DFT results

[r²SCAN] Mg2Co6C (Fm-3m): mean atomic volume = 11.3 A^3/atom
[r²SCAN] Y2LaGaN (P4/mmm): mean atomic volume = 23.0 A^3/atom
[HSE06] FeSi (Pm-3m), +1% biaxial strain in the (111) plane: mean atomic volume = 10.1 A^3/atom
[MACE-MPA-0 (machine-learned potential)] NaLa2CsTe4 (P2/m): mean atomic volume = 41.3 A^3/atom
[SevenNet-l3i5+D3(BJ) (machine-learned potential)] Sn3S5Se (P31m): mean atomic volume = 23.2 A^3/atom
[r²SCAN] Mg8AgAl2 (Immm): mean atomic volume = 20.8 A^3/atom
[PBEsol] CaO2 (Pna21), -3% biaxial strain in the (001) plane: mean atomic volume = 11.8 A^3/atom
[r²SCAN] CoCuAl4 (R-3m): mean atomic volume = 15.3 A^3/atom
[r2SCAN+rVV10] ZnSi5P (C2/m): mean atomic volume = 19.5 A^3/atom
[r2SCAN+rVV10] CuMg2Se6 (P-3): mean atomic volume = 21.1 A^3/atom
[r2SCAN+rVV10] Cs2MgCd2Se4 (C2/m): mean atomic volume = 30.2 A^3/atom
[r²SCAN] Au9Ga2Bi (P6/mmm): mean atomic volume = 18.5 A^3/atom
[r2SCAN+D3(BJ)] VSn2S3Se3 (R3): mean atomic volume = 23.1 A^3/atom
[r2SCAN+SOC] MoCuZn2 (P4/mmm): mean atomic volume = 13.5 A^3/atom
[rev-vdW-DF2] rhenium ditelluride (P-6m2): mean atomic volume = 27.1 A^3/atom
[r2SCAN+rVV10] AgHBr (Fmmm): mean atomic volume = 21.6 A^3/atom